compound  symmetry  case  functional  remark  result  observed
Ge0.107Sn0.893S  Pnma  random alloy  r2SCAN+rVV10  -  formation energy from the elements -0.49 eV/atom  -
Li2NiCoF6  R3  -  r2SCAN+U  -  saturation magnetization 0.11 T  -
rhombohedral Sc3Bi2  R-3m, no. 166  -  r2SCAN-L  -  volume 27.0 Å³ per atom  -
clausthalite (PbSe)  -  -  r2SCAN+rVV10 and r2SCAN  -  wavenumber of the most intense infrared band 44 cm⁻¹; integrated molar absorption coefficient of the strongest IR band 1206 km/mol; total IR intensity 1206 km/mol; highest polar longitudinal optical phonon frequency 148 cm⁻¹  zone-centre LO phonon = 133 cm⁻¹ (NaCl type, 300 K)
Rb2ZrTeS2  Cmcm  -  r2SCAN+rVV10  -  conduction-band effective mass 0.80 m_0  -
triclinic CuFe2V3O12  P-1, no. 2  -  r2SCAN+U  -  shortest V–O bond length 1.58 Å; shortest Cu–O bond length 1.78 Å; shortest Fe–O bond length 1.88 Å  -
hexagonal SrPd3Cu2  P6/mmm, no. 191  -  r2SCAN meta-GGA  -  Sr 4d projected DOS at the Fermi level (states/eV per Sr atom) 0.13; Pd 4d projected DOS at the Fermi level (states/eV per Pd atom) 0.36; Cu 3d projected DOS at the Fermi level (states/eV per Cu atom) 0.11  -
tetragonal Sn3O4  P42/mbc, no. 135  at T = 300 K  r2SCAN meta-GGA  -  force from third-order IFCs as % of that from second-order IFCs at classical thermal displacements 17; Γ_4ph as a percentage of Γ_total for heat-carrying phonons 6; percentage of lattice thermal conductivity from wave-like tunnelling 4  -
trigonal Mn3Hg3S4Te2  P3m1, no. 156  -  MACE-MPA-0 (machine-learned potential)  -  volume 27.8 Å³ per atom  -
trigonal RbAgSiCl6  P312, no. 149  P = 2 GPa  r2SCAN meta-GGA  -  onset of the high-absorption region (α ≥ 10/μm) 5.501 eV; reflectivity at 589 nm 8.248 %; real refractive index (589 nm) 1.806; imaginary part of the refractive index at 589 nm 0.000; real refractive index (193 nm) 2.180; imaginary part of the refractive index at 193 nm 0.343  -
tetragonal HfNb2Mo  P4/mmm, no. 123  -  r2SCAN meta-GGA  -  V_zz(Hf) 2.24 ×10²¹ V/m²; EFG asymmetry parameter η at the Hf site 0.00; magnitude of the Hf quadrupole coupling constant 183 MHz; highest ν_NQR(Hf) 39.2 MHz; V_zz(Nb) 1.59 ×10²¹ V/m²; EFG asymmetry parameter η at the Nb site 0.00  -
orthorhombic Rb2NaMgBr5  Cmc21, no. 36  -  r2SCAN+rVV10  -  energy above the hull (EAH) 58 meV atom⁻¹; E_coh 3.15 eV/atom; density 3.55 g cm⁻³  -
hexagonal SmIr3B2  P6/mmm, no. 191  -  r2SCAN meta-GGA  -  absorptive part of the interband relative permittivity at 3 eV 18; absorptive part of the interband relative permittivity at 5 eV 11  -
hexagonal Cu3P  P63cm, no. 185  p-type carriers  r2SCAN with spin–orbit coupling  The undoped crystal's own electrons and holes change the coefficient by 10 μV/K or more up to 10²¹ per cm³ at 300 K, up to 10²¹ at 600 K and up to 10²¹ at 900 K, and the second set's often at heavier doping and lower temperature too. Those values hang on the overlap, and on giving electrons and holes the same relaxation time. r2SCAN can close a real gap  thermoelectric power at 900 K and a carrier density of 1e+18 cm⁻³ 33 μV K⁻¹; thermoelectric power at 900 K and a carrier density of 1e+19 cm⁻³ 33 μV K⁻¹; thermoelectric power at 900 K and a carrier density of 1e+20 cm⁻³ 37 μV K⁻¹; thermoelectric power at 900 K and a carrier density of 1e+21 cm⁻³ 49 μV K⁻¹  -
Pm-3m TlBr(110) on Pnma SrTa2O6(100)  -  -  r2SCAN+rVV10  -  interfacial work of separation 0.825 J/m2; shortest distance across the interface 2.54 Å; interface dipole -0.0189 eV  -
CrNbSe4S  P21/m  at 300 K  r2SCAN+rVV10  metallic, and in good metals electrons carry most of the heat; the lattice part leaves out scattering by electrons, so may be too high  lattice contribution to the thermal conductivity parallel to a 1.9 W/m·K; κ_L,b 12 W/m·K; c-axis lattice thermal conductivity 3.6 W/m·K  -